| Crystal | Space group | Functional | Result |
|---|---|---|---|
| La4SeS4 | #12 | PET-MAD-S 1.6 (machine-learned potential) | volume of the conventional unit cell 537.4 Å³; number of formula units Z 2 |
| HfFe4Zn | #216 | SevenNet-l3i5 (machine-learned potential) | volume of the conventional unit cell 307.2 Å³; number of atoms in the cell 24 |
| NbMo3N4 | P2/m | SCAN | volume of the conventional unit cell 81.62 Å³; number of formula units Z 1 |
| Co3Ni | #221 | r2SCAN | volume of the conventional unit cell 42.80 Å³; number of formula units Z 1 |
| Ti3Mg | #221 | PBEsol | volume of the conventional unit cell 69.19 Å³; number of formula units Z 1 |
| AgCo2Al3 | #123 | PET-OMat-S (machine-learned potential) | volume of the conventional unit cell (Z = 1) 79.60 Å³; volume per atom 13.27 Å³ |
| Li3NdBi2 | P-3m1 | r2SCAN+rVV10 | volume of the conventional unit cell (Z = 1) 140.6 Å³; volume per atom 23.44 Å³ |
| NaSrVF6 | P312 | r2SCAN+U | volume of the conventional unit cell (Z = 1) 133.8 Å³; volume per atom 14.87 Å³ |
| MgYZn2In | F222 | rev-vdW-DF2 | volume of the conventional unit cell 415.5 Å³; number of atoms in the cell 20; volume per atom 20.78 Å³ |
| ZrSn2 | #70 | HSE06 | volume of the conventional unit cell 541.0 Å³; number of atoms in the cell 24 |
| Ga4AsN3 | #215 | PET-MAD-S 1.6 (machine-learned potential) | volume of the conventional unit cell (Z = 1) 110.9 Å³ |
| Hf4RhAl | I422 | r2SCAN | volume of the conventional unit cell 234.1 Å³; number of atoms in the cell 12; volume per atom 19.51 Å³ |
| InGa2P3 | #119 | r2SCAN | volume of the conventional unit cell 263.6 Å³; number of atoms in the cell 12; volume per atom 21.97 Å³ |
| HfPtZn | #63 | HSE03 | volume of the conventional unit cell 206.7 Å³; number of formula units Z 4 |
| Pt6GeSi2 | #65 | PET-OMAD-S (machine-learned potential) | volume of the conventional unit cell (36 atoms) 563.4 Å³; volume per atom 15.65 Å³ |
| NbSeS | #62 | r2SCAN+rVV10 | volume of the conventional unit cell (Z = 4) 253.6 Å³ |